Calculated properties

We ran r2SCAN on orthorhombic MoPd2 (space group Immm) and found that its volume of the conventional unit cell is 88.80 Å³, its number of atoms in the cell is 6 and its volume per atom is 14.80 Å³. We ran r2SCAN on monoclinic Nb7Pd4Pt12Au4 (space group C2/m) and found that its volume of the conventional unit cell is 861.3 Å³, its number of formula units Z is 2 and its volume per atom is 15.95 Å³. We ran r2SCAN+U on LiV3O3F7 (space group P1) and found that its volume of the conventional unit cell (Z = 2) is 334.9 Å³. When orthorhombic Hg2SnSiP4 (space group Aem2) is calculated with r2SCAN, the volume of the conventional unit cell is 747.7 Å³ and the number of formula units Z is 4.